Formula & Symmetry & Functional & N(E$_{F}$) [per eV per atom] \\
\hline
monoclinic Ca$_{3}$Ga$_{3}$Si & C2/m, #12 & r²SCAN & 0.52 \\
B1 Co2 Zn1 & C2/m & r²SCAN & 0.54 \\
rhombohedral Ni$_{3}$Au$_{3}$Te$_{8}$ & R-3m, #166 & r2SCAN+rVV10 & 0.57 \\
Nb2CrMn5B2 & P4/mbm & r²SCAN & 0.57 \\
NdCuSi & P63/mmc & r²SCAN & 0.43 \\
cubic BiCu$_{6}$O$_{8}$ & Fm-3m, #225 & r2SCAN+U & 0.047 \\
Co9 Si2 Tb1 & I41/amd & r²SCAN & 0.72 \\
hexagonal ScRh$_{6}$SiAs$_{3}$ & P-6m2, #187 & r²SCAN & 0.50 \\
trigonal PdAu$_{3}$In$_{3}$Sn$_{3}$ & P3m1, #156 & r²SCAN & 0.34 \\
orthorhombic K$_{2}$Na$_{2}$NbW$_{3}$O$_{12}$ & Pmm2, #25 & r2SCAN+U & 0.070 \\
orthorhombic Sm$_{2}$AlGe$_{3}$ & Pnma, #62 & r²SCAN & 0.40 \\
tetragonal Ti$_{5}$NbRu$_{4}$ & P4/mmm, #123 & r²SCAN & 0.49 \\
orthorhombic V$_{2}$Rh$_{5}$Ga & Pbam, #55 & r²SCAN & 0.80 \\
tetragonal Ir$_{2}$MoAl & P4/mmm, #123 & r²SCAN & 0.24 \\
tetragonal Sr$_{2}$Pt$_{3}$InGe$_{4}$ & P-4m2, #115 & r²SCAN & 0.37 \\
tetragonal VRh$_{4}$Pt$_{3}$ & I4/mmm, #139 & r²SCAN & 0.68 \\
tetragonal Ba$_{2}$Au$_{4}$InSn$_{3}$ & P-4m2, #115 & r²SCAN & 0.43 \\
Ca2Pt6GaB & R-3m & r²SCAN & 0.38 \\
TbPtGe & Pnma & r²SCAN & 0.41 \\
monoclinic HfAu$_{8}$Zn$_{2}$ & C2/m, #12 & r²SCAN & 0.28 \\
orthorhombic Pd$_{2}$PtIn & Pmmn, #59 & r²SCAN & 0.39 \\
hexagonal Er$_{2}$Ni$_{12}$P$_{7}$ & P-6, #174 & r²SCAN & 0.47 \\
monoclinic Nb$_{2}$Te$_{3}$ & C2/m, #12 & r2SCAN+rVV10 & 0.41 \\
cubic Ca$_{6}$Mg$_{23}$ & Fm-3m, #225 & r²SCAN & 0.56 \\